| formula | space group | case | theory | result |
|---|---|---|---|---|
| IrRhSe3 | No. 148 | - | HSE06 | calculated least direct gap 1.04 eV |
| AgAlP2S6 | No. 5 | - | r2SCAN | refractive indices for light polarised (at θ = 1° from z and φ = 0° from x) 2.061; refractive indices for light polarised (along a) 2.642; refractive indices for light polarised (along b) 2.645 |
| HfPdAu | I4mm | - | r2SCAN | nearest neighbours (Hf–Pd) 2.82 Å; nearest neighbours (Pd–Au) 2.83 Å |
| Ge2H6NaRb | No. 6 | on the lattice of KNaGe2H6 | PBEsol | lowest optical phonon at the zone centre (negative if imaginary) 60.97 cm⁻¹; mean electronic relative permittivity 4.696; long-wavelength refractive index (mean over directions) 2.167 |